Computed values

## YLiSe$_{2}$ (P-3m1)
DFT (PBEsol) results
volume of the conventional unit cell (Z = 1): 89.36 Å³
volume per atom: 22.34 Å³

## Co$_{4}$FeTa (F-43m)
r2SCAN meta-GGA results
remark: doubtful
unit cell volume: 290.2 Å³
number of atoms in the cell: 24
volume per atom: 12.09 Å³